First-principles data

CoNbSi (Pnma, No. 62) by DFT-r2SCAN => shear modulus 141 GPa, Young's modulus 353 GPa
Ga2Zr (Cmmm, No. 65) by DFT-r2SCAN => shear modulus 70.7 GPa, Young's modulus 174 GPa, Poisson ratio 0.23, density 7.21 g/cm³, hydrostatic bulk modulus 109 GPa, universal anisotropy index 0.11
SeOF2 (Pca2_1, No. 29) by r2SCAN+rVV10 => shear modulus 7.5 GPa, Young's modulus 19.3 GPa, Poisson ratio 0.29, density 3.59 g/cm³, hydrostatic bulk modulus 15.6 GPa, universal anisotropy index 1.7
Ni6TaZr (P-6m2, No. 187) by DFT-r2SCAN => shear modulus 90.1 GPa, Young's modulus 237 GPa, Poisson ratio 0.32, density 10.5 g/cm³, hydrostatic bulk modulus 217 GPa, universal anisotropy index 0.32
VMnK2F6 (Fm-3m, No. 225) by r2SCAN+U => shear modulus 33.7 GPa, Young's modulus 87.7 GPa, Poisson ratio 0.30, density 3.44 g/cm³, hydrostatic bulk modulus 73.9 GPa, universal anisotropy index 0.84
NiDy2As2 (P6_3/mmc, No. 194) by DFT-r2SCAN => shear modulus 55.4 GPa, Young's modulus 141 GPa, Poisson ratio 0.27, density 8.67 g/cm³, hydrostatic bulk modulus 103 GPa, universal anisotropy index 0.17
BeGeAsP (I2_12_12_1, No. 24) by DFT-r2SCAN => shear modulus 64.2 GPa, Young's modulus 153 GPa, Poisson ratio 0.19, density 4.19 g/cm³, hydrostatic bulk modulus 83.7 GPa, universal anisotropy index 0.28
MnFe2CoBe8 (P-4m2) by DFT-r2SCAN => shear modulus 149 GPa, Young's modulus 329 GPa
YCaSb (I4/mmm, No. 139) by r2SCAN+rVV10 => shear modulus 37.7 GPa, Young's modulus 91.4 GPa, Poisson ratio 0.21, density 4.85 g/cm³, hydrostatic bulk modulus 52.1 GPa, universal anisotropy index 0.40
SnCu3Pt4 (I4/mmm, No. 139) by DFT-r2SCAN => shear modulus 64.8 GPa, Young's modulus 176 GPa, Poisson ratio 0.36, density 15.7 g/cm³, hydrostatic bulk modulus 207 GPa, universal anisotropy index 0.77
AlRe3HfSc (P6_3mc, No. 186) by DFT-PBEsol => shear modulus 88 GPa, Young's modulus 232 GPa
V2MnSrNa2O8 (P2_1/c, No. 14) by r2SCAN+U => shear modulus 37.1 GPa, Young's modulus 95.1 GPa, Poisson ratio 0.28, density 3.78 g/cm³, hydrostatic bulk modulus 71.3 GPa, universal anisotropy index 0.15
Sc3SiSe2 (Immm, No. 71) by DFT-r2SCAN => shear modulus 57.1 GPa, Young's modulus 140 GPa, Poisson ratio 0.22, density 4.33 g/cm³, hydrostatic bulk modulus 83.6 GPa, universal anisotropy index 0.40
ZnNi6W (P4/mmm, No. 123) by DFT-r2SCAN => shear modulus 111 GPa, Young's modulus 286 GPa, Poisson ratio 0.29, density 11.1 g/cm³, hydrostatic bulk modulus 228 GPa, universal anisotropy index 0.65
BaCuScS3 (Cmcm) by DFT-r2SCAN => shear modulus 39 GPa, Young's modulus 98 GPa
Ti4HfN (C2/c, No. 15) by DFT-PBEsol => shear modulus 69 GPa, Young's modulus 179 GPa
RbFeH2P2O6 (P6_3mc, No. 186) by r2SCAN+U => shear modulus 28.8 GPa, Young's modulus 72.8 GPa, Poisson ratio 0.26, density 3.16 g/cm³, hydrostatic bulk modulus 37.2 GPa, universal anisotropy index 3.7
Pt4Y3Si4 (Immm, No. 71) by DFT-r2SCAN => shear modulus 41.1 GPa, Young's modulus 112 GPa, Poisson ratio 0.36, density 9.43 g/cm³, hydrostatic bulk modulus 126 GPa, universal anisotropy index 1.4
Cu2RhMg (P4/mmm, No. 123) by DFT-r2SCAN => shear modulus 52.1 GPa, Young's modulus 139 GPa, Poisson ratio 0.33, density 7.98 g/cm³, hydrostatic bulk modulus 140 GPa, universal anisotropy index 2.5
GaZnZr4 (I422, No. 97) by DFT-r2SCAN => shear modulus 50.0 GPa, Young's modulus 130 GPa, Poisson ratio 0.30, density 6.87 g/cm³, hydrostatic bulk modulus 107 GPa, universal anisotropy index 0.54
Ti3Ir5 (Cmmm) by DFT-r2SCAN => shear modulus 136 GPa, Young's modulus 349 GPa, Poisson ratio 0.29, density 15.7 g/cm³, hydrostatic bulk modulus 276 GPa, universal anisotropy index 0.38
La9CSb5O4 (P4/n, No. 85) by r2SCAN+rVV10 => shear modulus 32.1 GPa, Young's modulus 83.2 GPa, Poisson ratio 0.29, density 6.16 g/cm³, hydrostatic bulk modulus 67.0 GPa, universal anisotropy index 0.90
MgCd3S4 (P-43m) by r2SCAN+rVV10 => shear modulus 17.0 GPa, Young's modulus 46.7 GPa, Poisson ratio 0.38, density 4.17 g/cm³, hydrostatic bulk modulus 62.3 GPa, universal anisotropy index 1.5
RbSbAs2O8 (P-3, No. 147) by DFT-r2SCAN => shear modulus 22.9 GPa, Young's modulus 53.5 GPa, Poisson ratio 0.17, density 4.18 g/cm³, hydrostatic bulk modulus 23.4 GPa, universal anisotropy index 1.5